Q: What does r²SCAN give for Sc2IrZn (P4/mmm)?
A: The width of hyperbolic range is 0.00 eV and the mean interband ε2 from 800 to 2500 nm is 29.